Computed values

Q: What does r2SCAN+rVV10 give for monoclinic Tl2TeF [C2/m, monoclinic]?
A: The computed direct band gap is 1.50 eV and the computed E_gap with SO coupling is 1.02 eV.

Q: What does hybrid DFT (HSE06) give for monoclinic Ca2Zr3O8 [C2/m, monoclinic]?
A: The computed direct band gap is 5.51 eV.